Computed values

formula, space group, system, functional, average isomer shift relative to Ru metal [mm/s]
orthorhombic MgZr5Ru6 intermetallic, Immm, ruthenium-99 Mössbauer spectra, r2SCAN, -0.11